According to r2SCAN+rVV10, C12H11CuIN3O (P-1) has an average Cu Bader charge of 0.55 e, an average C Bader charge of 0.35 e, an average O Bader charge of -1.22 e, an average N Bader charge of -1.32 e, an average H Bader charge of 0.08 e and an average I Bader charge of -0.52 e.